r²SCAN predicts that W4Zr3Hf3N6S8Br4F2 in R3 has a magnetic moment of 0.00 μB per formula unit. SOGGA gives Pd3Ni13 in P-6m2 (remark: another spin order may be lower) a magnetic moment of 9.04 μB per formula unit. r²SCAN predicts that Co2BaP2 in P3221 has a magnetic moment of 0.00 μB per formula unit. r²SCANh gives Ag6NbP5N12 in Pc a magnetic moment of 0.00 μB per formula unit. BLYP gives Fe2Co3Pt in P4mm (remark: another spin order may be lower) a magnetic moment of 10.94 μB per formula unit. r²SCAN gives Be3Ta in R-3m a magnetic moment of 0.00 μB per formula unit. r²SCAN gives Ta6Co16Ge7 in Fm-3m a magnetic moment of 0.00 μB per formula unit. r²SCAN predicts that ScYH2O2 in I-42d has a magnetic moment of 0.00 μB per formula unit. r²SCAN predicts that SrCaC2O6 in R-3 has a magnetic moment of 0.00 μB per formula unit. r²SCAN gives Zn2BeSi3As6 in Fdd2 a magnetic moment of 0.00 μB per formula unit. HISS predicts that RuAl4Ni5 in P3m1 (remark: another spin order may be lower) has a magnetic moment of 3.83 μB per formula unit. HSEsol gives CuY3SiS7 in P63 a magnetic moment of 0.00 μB per formula unit.